Y5Hf3N8 (space group R-3m)
functional: r²SCAN
4d-projected local density of states at the Fermi level per eV per yttrium atom: 0.31
5d-projected local density of states at the Fermi level per eV per hafnium atom: 0.35
2p-projected local density of states at the Fermi level per eV per nitrogen atom: 0.070